Calculated properties

Calculations on the Ti-Fe-Pd compound TiFePd2 [P4/mmm] with r2SCAN yield a permittivity at 633 nm (ε1) of 5.7 and a permittivity at 633 nm (ε2) of 34.
With r2SCAN, we obtain for the Ca-Sc-Al compound Ca3ScAl8 [R3m] a permittivity at 633 nm (ε1) of 1.1 and a permittivity at 633 nm (ε2) of 21.
Calculations on the Ti-Zn compound TiZn2 [Fd-3m] with r2SCAN yield a permittivity at 633 nm (ε1) of -4.6 and a permittivity at 633 nm (ε2) of 20.
Calculations on indium(I) selenide [Cmcm] with r²SCAN+rVV10 yield a permittivity at 633 nm (ε1) of 4.3 and a permittivity at 633 nm (ε2) of 24.